Simulation summary

ordered Cd0.5Hg0.5S in Pmn21; PET-MAD-S 1.6+D3(BJ) (machine-learned potential); volume of the conventional unit cell: 203.0 Å³; number of atoms in the cell: 8
DyHS in P63/mmc; r²SCAN+rVV10; cell volume V: 178.1 Å³; number of atoms in the cell: 12
InO3Sc in R-3; PET-MAD-S 1.6 (machine-learned potential); unit cell volume (hexagonal axes, 30 atoms): 366.0 Å³
PtSbY in F-43m; SevenNet-0 (machine-learned potential); unit cell volume (12 atoms): 291.0 Å³
TiNiSb in F-43m; MS2; conventional cell volume (12 atoms): 204.2 Å³
CuS2Y in P2/m; mBEEF; volume of the unit cell: 165.7 Å³; number of atoms in the cell: 8
Mg2PbGePAs3 in P1; PET-OMAD-S (machine-learned potential); volume of the conventional unit cell: 208.2 Å³; number of atoms in the cell: 8; volume per atom: 26.02 Å³
U2Fe2Sn in P4/mbm; PET-OMat-S (machine-learned potential); unit-cell volume (10 atoms): 177.8 Å³
Ca4P2IBr in P2/m; r2SCAN; cell volume V: 228.1 Å³; number of atoms in the cell: 8; volume per atom: 28.51 Å³
AlBaNdSe5Sr in Fmmm; r2SCAN; unit cell volume: 1964 Å³; number of atoms in the cell: 72; volume per atom: 27.28 Å³
Cd2SeTe in R-3m; PET-MAD-S 1.6 (machine-learned potential); volume of the unit cell (hexagonal axes): 306.4 Å³; number of atoms in the cell: 12; volume per atom: 25.53 Å³
Au2CdMg5Pt4 in I4/mmm; r²SCAN+SOC; unit cell volume: 391.8 Å³; number of atoms in the cell: 24
AlGa2N4Sc in Pmm2; HSE06; conventional cell volume (8 atoms): 94.77 Å³
As2Ba5O2 in Ima2; r²SCAN+rVV10; volume of the unit cell: 1143 Å³; number of formula units Z: 4
Cd4S5TeZn2 in C2; Stillinger-Weber (force field); unit cell volume: 588.3 Å³; number of atoms in the cell: 24
BaO6Re2Sr in Fm-3m; HSE06; volume of the conventional unit cell: 513.2 Å³; number of formula units Z: 4
CdMgS4Si in I-4; HSEsol; volume of the conventional unit cell (Z = 2): 311.5 Å³
CdCuTe3Zn in P-3m1; r²SCAN+rVV10; volume of the conventional unit cell: 338.8 Å³; number of formula units Z: 2
rammelsbergite (NiAs2) in Pnnm; MACE-MPA-0 (machine-learned potential); cell volume: 99.77 Å³; number of atoms in the cell: 6
AlGeO6Sb in P42nm; r2SCAN; unit cell volume: 177.8 Å³; number of atoms in the cell: 18
BiF3 in P-3c1; r2SCAN; cell volume V: 308.2 Å³; number of formula units Z: 6
AsK2Tl in Amm2; WC; volume of the unit cell: 282.0 Å³; number of formula units Z: 2; volume per atom: 35.26 Å³
Al2CoPTh in I4mm; r2SCAN; unit cell volume (10 atoms): 173.6 Å³; volume per atom: 17.36 Å³
Ga2La6Y in C2/m; r2SCAN; unit cell volume (18 atoms): 581.8 Å³